First-principles data

Br6FePo (space group P-1) by r2SCAN+U+rVV10 shifted to the HSE06 gap → energy at which direct absorption first reaches 1 per micrometre 2.97 eV, calculated absorption onset relative to the band gap 0.21 eV, energy at which direct absorption first reaches 10 per micrometre 3.23 eV, direct absorption coefficient at 589 nm 0.00 per μm, theoretical maximum power conversion efficiency of a 0.5 μm thick solar cell from direct absorption 4.6 %
Al2Ga4O9 (space group P-3c1) by r2SCAN shifted to the HSE06 gap → energy at which direct absorption first reaches 1 per micrometre 5.73 eV, calculated absorption onset relative to the band gap 0.17 eV, energy at which direct absorption first reaches 10 per micrometre 6.45 eV, direct absorption coefficient at 589 nm 0.00 per μm, theoretical maximum power conversion efficiency of a 0.5 μm thick solar cell from direct absorption 0.0 %
Ba3O15Ta4Ti (space group Pc) by r2SCAN shifted to the HSE06 gap → energy at which direct absorption first reaches 1 per micrometre 4.66 eV, calculated absorption onset relative to the band gap 0.77 eV, energy at which direct absorption first reaches 10 per micrometre 4.99 eV, direct absorption coefficient at 589 nm 0.00 per μm, theoretical maximum power conversion efficiency of a 0.5 μm thick solar cell from direct absorption 0.0 %
Cl6ReSr (space group R-3) by r2SCAN+rVV10 shifted to the HSE06 gap → energy at which direct absorption first reaches 1 per micrometre 3.02 eV, calculated absorption onset relative to the band gap 0.13 eV, energy at which direct absorption first reaches 10 per micrometre 3.23 eV, direct absorption coefficient at 589 nm 0.00 per μm, theoretical maximum power conversion efficiency of a 0.5 μm thick solar cell from direct absorption 3.2 %
AlMnO5Pa (space group C2/c) by r2SCAN+U shifted to the HSE06 gap → energy at which direct absorption first reaches 1 per micrometre 3.46 eV, calculated absorption onset relative to the band gap 0.13 eV, energy at which direct absorption first reaches 10 per micrometre 3.60 eV, direct absorption coefficient at 589 nm 0.00 per μm, theoretical maximum power conversion efficiency of a 0.5 μm thick solar cell from direct absorption 1.4 %
Cs2F12NaSc3 (space group R-3m) by r2SCAN shifted to the HSE06 gap → energy at which direct absorption first reaches 1 per micrometre 8.93 eV, calculated absorption onset relative to the band gap 0.28 eV, energy at which direct absorption first reaches 10 per micrometre 9.07 eV, direct absorption coefficient at 589 nm 0.00 per μm, theoretical maximum power conversion efficiency of a 0.5 μm thick solar cell from direct absorption 0.0 %
I3LiNa2 (space group Immm) by r2SCAN+rVV10 shifted to the HSE06 gap → energy at which direct absorption first reaches 1 per micrometre 4.91 eV, calculated absorption onset relative to the band gap 0.03 eV, energy at which direct absorption first reaches 10 per micrometre 5.78 eV, direct absorption coefficient at 589 nm 0.00 per μm, theoretical maximum power conversion efficiency of a 0.5 μm thick solar cell from direct absorption 0.0 %
C7H6N2S2 (space group P21/c) by r2SCAN+rVV10 shifted to the HSE06 gap → energy at which direct absorption first reaches 1 per micrometre 3.68 eV, calculated absorption onset relative to the band gap 0.18 eV, energy at which direct absorption first reaches 10 per micrometre 3.73 eV, direct absorption coefficient at 589 nm 0.00 per μm, theoretical maximum power conversion efficiency of a 0.5 μm thick solar cell from direct absorption 0.7 %
C10H16BrCuN4S2 (space group C2/c) by r2SCAN+rVV10 shifted to the HSE06 gap → energy at which direct absorption first reaches 1 per micrometre 4.22 eV, calculated absorption onset relative to the band gap 0.00 eV, energy at which direct absorption first reaches 10 per micrometre 4.23 eV, direct absorption coefficient at 589 nm 0.00 per μm, theoretical maximum power conversion efficiency of a 0.5 μm thick solar cell from direct absorption 0.0 %
BaCaMo2O8 (space group I-4m2) by r2SCAN shifted to the HSE06 gap → energy at which direct absorption first reaches 1 per micrometre 5.45 eV, calculated absorption onset relative to the band gap 0.13 eV, energy at which direct absorption first reaches 10 per micrometre 5.86 eV, direct absorption coefficient at 589 nm 0.00 per μm, theoretical maximum power conversion efficiency of a 0.5 μm thick solar cell from direct absorption 0.0 %
strontium orthogermanate (Sr2GeO4) (space group Fddd) by r2SCAN shifted to the HSE06 gap → energy at which direct absorption first reaches 1 per micrometre 5.48 eV, calculated absorption onset relative to the band gap 0.25 eV, energy at which direct absorption first reaches 10 per micrometre 6.29 eV, direct absorption coefficient at 589 nm 0.00 per μm, theoretical maximum power conversion efficiency of a 0.5 μm thick solar cell from direct absorption 0.0 %
FeInNa2O4 (space group P2/m) by r2SCAN+U shifted to the HSE06 gap → energy at which direct absorption first reaches 1 per micrometre 3.72 eV, calculated absorption onset relative to the band gap 0.50 eV, energy at which direct absorption first reaches 10 per micrometre 4.25 eV, direct absorption coefficient at 589 nm 0.00 per μm, theoretical maximum power conversion efficiency of a 0.5 μm thick solar cell from direct absorption 0.5 %
RaIn2F8 (space group C2/m) by r2SCAN shifted to the HSE06 gap → energy at which direct absorption first reaches 1 per micrometre 6.28 eV, calculated absorption onset relative to the band gap 0.40 eV, energy at which direct absorption first reaches 10 per micrometre 7.06 eV, direct absorption coefficient at 589 nm 0.00 per μm, theoretical maximum power conversion efficiency of a 0.5 μm thick solar cell from direct absorption 0.0 %
C22H20Ag2F6N4O6S2 (space group P-1) by r2SCAN+rVV10 shifted to the HSE06 gap → energy at which direct absorption first reaches 1 per micrometre 4.14 eV, calculated absorption onset relative to the band gap 0.00 eV, energy at which direct absorption first reaches 10 per micrometre 4.94 eV, direct absorption coefficient at 589 nm 0.00 per μm, theoretical maximum power conversion efficiency of a 0.5 μm thick solar cell from direct absorption 0.0 %
KCdAuS2 (space group P2/c) by r2SCAN+rVV10 shifted to the HSE06 gap → energy at which direct absorption first reaches 1 per micrometre 3.61 eV, calculated absorption onset relative to the band gap 0.63 eV, energy at which direct absorption first reaches 10 per micrometre 4.01 eV, direct absorption coefficient at 589 nm 0.00 per μm, theoretical maximum power conversion efficiency of a 0.5 μm thick solar cell from direct absorption 0.8 %
CsH2PdRb (space group R3m) by r2SCAN+rVV10 shifted to the HSE06 gap → energy at which direct absorption first reaches 1 per micrometre 2.86 eV, calculated absorption onset relative to the band gap 0.15 eV, energy at which direct absorption first reaches 10 per micrometre 2.90 eV, direct absorption coefficient at 589 nm 0.00 per μm, theoretical maximum power conversion efficiency of a 0.5 μm thick solar cell from direct absorption 5.9 %